{"compound": "MnSbS2Br", "space_group": "C2/m", "method": "r2SCAN+rVV10", "elastic constant (C44) [GPa]": 27.5, "elastic constant (C55) [GPa]": 25.9, "elastic constant (C66) [GPa]": 35.5, "elastic constant (C15) [GPa]": 4.5, "elastic constant (C25) [GPa]": 4.2, "elastic constant (C35) [GPa]": -1.2}
{"compound": "monoclinic Ti4Cu2Ga5", "space_group": "P2/m", "method": "r²SCAN", "elastic constant (C44) [GPa]": 69.7, "elastic constant (C55) [GPa]": 74.1, "elastic constant (C66) [GPa]": 76.6, "elastic constant (C15) [GPa]": -9.1, "elastic constant (C35) [GPa]": -1.2}
{"compound": "orthorhombic CsNaTiF6", "space_group": "Pbcm", "method": "r²SCAN", "elastic constant (C44) [GPa]": 12.2, "elastic constant (C55) [GPa]": 12.0, "elastic constant (C66) [GPa]": 10.4}
{"compound": "monoclinic Sr2MgGa2As4", "space_group": "C2/m", "method": "r²SCAN", "elastic constant (C11) [GPa]": 79.4, "elastic constant (C12) [GPa]": 22.2, "elastic constant (C13) [GPa]": 29.2, "elastic constant (C22) [GPa]": 121, "elastic constant (C23) [GPa]": 27.3, "elastic constant (C33) [GPa]": 102}
{"compound": "Y3Zn2Ge4", "space_group": "C2/m", "method": "r²SCAN", "elastic constant (C11) [GPa]": 115, "elastic constant (C12) [GPa]": 67.9, "elastic constant (C13) [GPa]": 40.8, "elastic constant (C22) [GPa]": 163, "elastic constant (C23) [GPa]": 48.5, "elastic constant (C33) [GPa]": 160}
{"compound": "Sr4V4O11", "space_group": "Pm", "method": "r2SCAN+U", "elastic constant (C44) [GPa]": 78.9, "elastic constant (C55) [GPa]": 72.8, "elastic constant (C66) [GPa]": 88.8, "elastic constant (C15) [GPa]": 11.2, "elastic constant (C25) [GPa]": 11.9, "elastic constant (C35) [GPa]": 10.1}
{"compound": "monoclinic SrZrSi2O7", "space_group": "P21/c", "method": "r²SCAN", "elastic constant (C44) [GPa]": 93.8, "elastic constant (C55) [GPa]": 41.1, "elastic constant (C66) [GPa]": 54.5, "elastic constant (C15) [GPa]": -10.1, "elastic constant (C25) [GPa]": -4.9, "elastic constant (C35) [GPa]": 2.9}
{"compound": "monoclinic NbVSi4", "space_group": "P2", "method": "r²SCAN", "elastic constant (C11) [GPa]": 382, "elastic constant (C12) [GPa]": 72.7, "elastic constant (C13) [GPa]": 70.1, "elastic constant (C22) [GPa]": 462, "elastic constant (C23) [GPa]": 87.4, "elastic constant (C33) [GPa]": 358}
{"compound": "alpha-Rb2C2O4", "method": "r²SCAN", "elastic constant (C11) [GPa]": 42.2, "elastic constant (C12) [GPa]": 18.3, "elastic constant (C13) [GPa]": 15.6, "elastic constant (C22) [GPa]": 37.9, "elastic constant (C23) [GPa]": 18.1, "elastic constant (C33) [GPa]": 52.1}
{"compound": "monoclinic MnCrS4", "space_group": "C2/m", "method": "r2SCAN+rVV10", "elastic constant (C46) [GPa]": -16.9}
{"compound": "tetragonal Rh5In4Ga", "space_group": "P4/mmm", "method": "r²SCAN", "elastic constant (C11) [GPa]": 275, "elastic constant (C12) [GPa]": 103, "elastic constant (C13) [GPa]": 156, "elastic constant (C33) [GPa]": 220, "elastic constant (C44) [GPa]": 85.4, "elastic constant (C66) [GPa]": 76.7}
{"compound": "orthorhombic Mg5Pt6Ga", "space_group": "Immm", "method": "r²SCAN", "elastic constant (C11) [GPa]": 230, "elastic constant (C12) [GPa]": 116, "elastic constant (C13) [GPa]": 111, "elastic constant (C22) [GPa]": 195, "elastic constant (C23) [GPa]": 115, "elastic constant (C33) [GPa]": 231}